Simulation summary

When ordered Ba0.5Sr0.5RhSn [#99] is calculated with r²SCAN, the magnetization M is 0.06 μ_B/atom.
We ran r²SCAN on MnRu2Rh9 [#2] and found that its magnetization M is 0.00 μ_B/atom.
We ran r²SCAN on Hf3ZnIn2 [#123] and found that its Hf 5d projected DOS at the Fermi level (states/eV per Hf atom) is 0.88, its Zn 3d projected DOS at the Fermi level (states/eV per Zn atom) is 0.020, its In 5s projected DOS at the Fermi level (states/eV per In atom) is 0.007 and its In 5p projected DOS at the Fermi level (states/eV per In atom) is 0.14.
We ran r²SCAN+rVV10 on a-SiH (atomic ratio Si:H = 92:8, density 2.207 g/cm³) (remark: a learned potential made the glass) and found that its specific heat capacity in the harmonic approximation at 100 K is 0.302 J/g·K, its specific heat capacity in the harmonic approximation at 150 K is 0.473 J/g·K, its specific heat capacity in the harmonic approximation at 200 K is 0.600 J/g·K, its specific heat capacity in the harmonic approximation at 250 K is 0.689 J/g·K, its specific heat capacity in the harmonic approximation at 300 K is 0.749 J/g·K and its specific heat capacity in the harmonic approximation at 400 K is 0.821 J/g·K.
When ordered Mg0.5Zn0.5S [#115] is calculated with r²SCAN, the V/N is 21.1 Å^3/atom.
When Ag2AlInSeS3 [P1] is calculated with SCAN (remark: doubtful: it includes the strain energy of another functional's geometry), the formation energy per atom is -0.70 eV atom⁻¹.
We ran r²SCAN+U on Mg7Mn5O12 [P3m1] and found that its bulk modulus B is 163 GPa.
When GeS [P21/m] is calculated with r²SCAN+rVV10, the formation energy per atom is -0.25 eV atom⁻¹. Experimentally, GeS (orthorhombic, Pnma) has a formation enthalpy of -69 kJ/mol.